r2SCAN+rVV10 run on FeRb₄S₄ (space group P4₂/nmc) finished: site moments (Fe) = 3.06 μB, site moments (S) = 0.07 μB